Computed values

| Crystal | Symmetry | System | Method | Remark | Result |
|---|---|---|---|---|---|
| tetragonal Ga4Fe2Mg3Te12 | No. 121 | - | r2SCAN+rVV10 | - | net magnetic moment μ 0.0 μ_B/atom |
| amorphous Ge21Se68Te11 | - | - | r2SCAN+rVV10 | a learned potential made the glass | phonon heat capacity Cv(100 K) in the harmonic approximation 0.209 J/(g K); phonon heat capacity Cv(150 K) in the harmonic approximation 0.249 J/(g K); phonon heat capacity Cv(200 K) in the harmonic approximation 0.268 J/(g K); phonon heat capacity Cv(250 K) in the harmonic approximation 0.279 J/(g K); phonon heat capacity Cv(300 K) in the harmonic approximation 0.285 J/(g K); phonon heat capacity Cv(400 K) in the harmonic approximation 0.292 J/(g K) |
| monoclinic C5H5BClNO2 | No. 14 | - | HSE06 | - | calculated band gap Eg 4.9 eV |
| wurtzite-derived Mg2PN3 | - | Au replacing P, 1-in-6 replacement | PBEsol | - | total magnetization of the cell 1.986 μB; max. atomic spin moment ms 0.449 μB |
| CsNaPH | P3m1 | - | r2SCAN+D3(BJ) | - | calculated band gap Eg 1.6 eV |
| orthorhombic Hg2Cs | No. 74 | - | r2SCAN | - | ⟨ε2^inter⟩ (800–2500 nm) 11 |
| orthorhombic Ir2Te2BrCl | No. 25 | - | r2SCAN+rVV10 | - | imaginary part of the interband dielectric function at 0.5 eV 71; imaginary part of the interband dielectric function at 0.75 eV 32; imaginary part of the interband dielectric function at 1 eV 15; imaginary part of the interband dielectric function at 1.25 eV 5.7; imaginary part of the interband dielectric function at 1.5 eV 4.1; imaginary part of the interband dielectric function at 2 eV 3.7 |
| orthorhombic CuSb | No. 63 | - | r2SCAN | - | imaginary part of the interband dielectric function at 3 eV 6.7; imaginary part of the interband dielectric function at 5 eV 8.1 |
| rhombohedral BiSiTe3 | No. 148 | - | r2SCAN+rVV10 | - | NN Si–Si separation 2.31 Å; shortest Si–Te bond length 2.52 Å; shortest Bi–Te bond length 3.16 Å |
| perovskite potassium trifluoromagnesate | - | missing F atom, under the most favorable growth conditions for the defect | r2SCAN with HSE06 band edges | - | midgap formation energy -0.86 eV |
| trigonal IrLaBa | No. 156 | - | PET-MAD-S 1.6 (machine-learned potential) | - | lowest optical phonon frequency at Γ (imaginary shown as negative) 68.70 cm^-1 |
| orthorhombic NiHfSc | No. 62 | - | r2SCAN | - | bulk modulus B 108 GPa |